Computed values

| formula | space group | system | functional | calculated band gap [eV] | expt. |
|---|---|---|---|---|---|
| β-tungsten silicide | - | - | HSE | 0.5 | WSi2 (hexagonal, P6222): band gap = 0.4 eV (film, from temperature dependence of resistivity, resistivity versus temperature) |
| Ca2GaNbO6 | I4/m | - | HSE | 5.3 | - |
| ordered HgSe₀.₂S₀.₈ | P3m1 | - | HSE | 0.1 | - |
| Ga₂AlAsN₂ | C222₁ | - | GGA-PBEsol | 0.9 | - |
| RbGeBr3 | R3m | - | HSE | 1.3 | RbGeBr3 (perovskite): band gap = 2.74 eV |
| strontium niobium oxynitride (SrNbO₂N) | I4cm | - | r²SCAN | 1.8 | SrNbO2N (perovskite): optical gap = 1.8 eV |
| Ra₂Pb₃O₈ | C2/m | - | HSE | 2.2 | - |
| (Sc₀.₁₀₄Lu₀.₈₉₆)₂O₃ | Ia-3 | random alloy | HSE | 5.5 | - |
| Au₃Cu₃Ga₂ | Pmmm | - | DFT-LDA | 0.0 | - |
| Au₂SnTe₃ | Imm2 | - | HSE | 0.0 | - |
| Zn₅In₂Te₈ | C2 | - | HSE | 1.8 | - |
| C7H15NaO7Te | P21 | - | r²SCAN+rVV10 | 3.6 | - |